DFT results

Be2Si2As3P (C2) by strained cells' levels (r2SCAN, without spin-orbit coupling) => hole deformation potential 2.0 eV
PtS₂ (platinum disulphide) (P3̄m1), temperature: 600, bands: hse06, carriers: holes, doping: 19 by strained cells' levels (r2SCAN, without spin-orbit coupling) => hole deformation potential 4.4 eV
Ag2SnCl6 (R-3) by strained cells' levels (r2SCAN, without spin-orbit coupling) => hole deformation potential 2.0 eV